Calculated properties

Q: What does r2SCAN give for Sr$_2$PrSbO$_6$ [P2$_1$/c] (T/K = 300)?
A: The percentage ratio of third-order to harmonic forces under classical thermal sampling is 15, the percent of heat-carrying phonon scattering due to four-phonon processes is 12 and the percentage contribution of tunneling to thermal conductivity is 17.

Task: estimate the r2SCAN+U result for LiFeO2 [Pna21] (at 600 K).
Answer: percentage ratio of third-order to harmonic forces under classical thermal sampling 28, percent of heat-carrying phonon scattering due to four-phonon processes 11 and percentage contribution of tunneling to thermal conductivity 4

Q: What does r2SCAN+U give for CaNi$_2$O$_3$(O$_2$) [Pmmn] (T/K = 600)?
A: The percentage ratio of third-order to harmonic forces under classical thermal sampling is 25, the percent of heat-carrying phonon scattering due to four-phonon processes is 17 and the percentage contribution of tunneling to thermal conductivity is 11.

Q: What does r2SCAN+U give for BaNi(SeO3)2 [C2/c] (at 300 K)?
A: The percentage ratio of third-order to harmonic forces under classical thermal sampling is 17, the percent of heat-carrying phonon scattering due to four-phonon processes is 21 and the percentage contribution of tunneling to thermal conductivity is 24.

Q: What does r2SCAN give for alpha-strontium metatantalate (T/K = 600)?
A: The percentage ratio of third-order to harmonic forces under classical thermal sampling is 20, the percent of heat-carrying phonon scattering due to four-phonon processes is 10 and the percentage contribution of tunneling to thermal conductivity is 27.

Q: What does r2SCAN give for Sr$_2$AgPtO$_6$ [P2$_1$/c] (T/K = 300)?
A: The percentage ratio of third-order to harmonic forces under classical thermal sampling is 20, the percent of heat-carrying phonon scattering due to four-phonon processes is 9 and the percentage contribution of tunneling to thermal conductivity is 16.

Task: estimate the r2SCAN result for BaLa$_2$Ta$_2$N$_6$ [I4/mmm] (T/K = 300).
Answer: percentage ratio of third-order to harmonic forces under classical thermal sampling 14, percent of heat-carrying phonon scattering due to four-phonon processes 14 and percentage contribution of tunneling to thermal conductivity 6

Task: estimate the r2SCAN result for alpha-yttrium sulfofluoride (T/K = 600).
Answer: percentage ratio of third-order to harmonic forces under classical thermal sampling 19, percent of heat-carrying phonon scattering due to four-phonon processes 12 and percentage contribution of tunneling to thermal conductivity 12

Task: estimate the r2SCAN result for Tb$_2$Te$_4$O$_{11}$ [C2/c] (T/K = 600).
Answer: percentage ratio of third-order to harmonic forces under classical thermal sampling 22, percent of heat-carrying phonon scattering due to four-phonon processes 16 and percentage contribution of tunneling to thermal conductivity 38

Q: What does r2SCAN give for LiMgAlH$_6$ [P321] (T/K = 300)?
A: The percentage ratio of third-order to harmonic forces under classical thermal sampling is 20, the percent of heat-carrying phonon scattering due to four-phonon processes is 4 and the percentage contribution of tunneling to thermal conductivity is 3.

Task: estimate the r2SCAN result for Zn$_2$TeS [P$\bar{4}$m2] (T/K = 300).
Answer: percentage ratio of third-order to harmonic forces under classical thermal sampling 21, percent of heat-carrying phonon scattering due to four-phonon processes 18 and percentage contribution of tunneling to thermal conductivity 1

Q: What does r2SCAN give for SrMgSi [Pnma] (T/K = 600)?
A: The percentage ratio of third-order to harmonic forces under classical thermal sampling is 25, the percent of heat-carrying phonon scattering due to four-phonon processes is 9 and the percentage contribution of tunneling to thermal conductivity is 11.